## tetragonal CoSn2(110)/orthorhombic MoO3(100) interface
r2SCAN+rVV10 results
remark: this method failed a lab check: work of separation
work per unit area to separate the interface into two free surfaces: 0.656 J m⁻²